DFT results

* Ti4Nb4Rh (I4/mmm, No. 139): r2SCAN Ti-3d N(EF) per eV per Ti atom 1.47, Nb-4d N(EF) per eV per Nb atom 1.26, Rh-4d N(EF) per eV per Rh atom 0.40
* tetragonal PbO, C at the O position: r2SCAN+rVV10 with HSE06 band edges (remark: further charges may be stable) transition level (4+/3+) below Ec 1.86 eV, triple donor level (3+/2+) above Ev 0.76 eV, triple donor level (3+/2+) below Ec 1.14 eV, transition level (2+/1-) above Ev 1.18 eV, transition level (2+/1-) below Ec 0.71 eV
* BaPd4In6 (I-42m, No. 121): r2SCAN reflectivity at 450 nm 59 %, reflectivity at 550 nm 61 %, reflectivity at 633 nm 60 %, reflectivity at 650 nm 58 %
* GdAuSn (P63mc, No. 186), (10-10) facet, outermost layer AuSn, subsurface 2 Gd: r2SCAN mean tensile surface stress (τ11 + τ22)/2 1.3 N/m
* BaZn2As2 (P-3m1, No. 164): r2SCAN heat of formation -0.80 eV atom⁻¹
* NpZr3N6 (R-3): r2SCAN magnitude of the spin contribution to the neptunium magnetic moment in the presence of SOC 0.99 μB
* La3SiBr3 (I4132, No. 214): r2SCAN+rVV10 heat of formation -1.71 eV atom⁻¹
* Hf2Pd (I4/mmm, No. 139): r2SCAN ρ 13.37 g cm⁻³, E_hull (compound itself excluded from the hull) -47 meV/atom, cohesive energy of the solid 6.18 eV atom⁻¹, DOS(EF) 0.57 per eV per atom